Simulation summary

Q: What does r2SCAN give for LaRh3SiB (#63)?
A: The worst-axis resistivity scaling figure of merit ρ_0 × λ is 54.7 ×10⁻¹⁶ Ω m².

Q: What does r2SCAN+U give for Sr2ScWO6 (#2)?
A: The maximum integrated spin magnetization within an atomic sphere is 0.41 Bohr magnetons.

Task: estimate the r2SCAN+rVV10 result for Cs2BaI2Cl2 (I4/mmm).
Answer: density-of-states mass of conduction electrons 0.38 m0, effective density of states for electrons at room temperature 5.8e+18 per cm³, gap to the next-higher conduction band 0.19 eV, effective mass (holes) 4.9 m0, density of states effective mass of holes 8.3 m0 and effective density of states at the valence band edge at room temperature 6e+20 per cm³

Task: estimate the r2SCAN result for MgZn4 (#63).
Answer: zz component of the Mg electric-field-gradient tensor in its principal axis system 0.12 ×10²¹ V/m², EFG asymmetry (Mg) 0.98, magnitude of C_Q(Mg) 0.569 MHz and Mg NQR frequency ν_NQR (highest line) 0.151 MHz